DFT results

LiSrAs in Pnma
functional: DD-r²SCANH with spin-orbit coupling
calculated energy band gap: 1.86 eV

FrRa₂SbBr₂ in P3̄m1
functional: r²SCAN+rVV10
ρ: 6.55 g/cm³
energy relative to the most stable decomposition products: 76 meV per atom